- BaZr3O6 (R32): DFT (LDA) conventional cell volume (hexagonal axes, 30 atoms) 397.7 Å³
- AgMgGaSe3 (Cm): DFT-HSE06 conventional cell volume (12 atoms) 307.6 Å³, volume per atom 25.63 Å³
- PtSi (Pm-3m): BLYP conventional cell volume 31.43 Å³, number of formula units Z 1
- AgAsSe<sub>2</sub> (P3m1): r2SCAN+rVV10 conventional cell volume (Z = 1) 106.2 Å³